## Fe₂Rb₃Cl₉ (No. 164)
r²SCAN+U+rVV10 shifted to the HSE06 gap results
refractive index at 589 nm (E ⊥ c): 2.03
RI at 589 nm (along c): 2.00